compound & space group & functional & cell volume V [Å³] & number of formula units Z & volume per atom [Å³] \\
\hline
H4O8Ti3 & C2 & DFT (r2SCAN) & 264.3 & 2 & 8.810 \\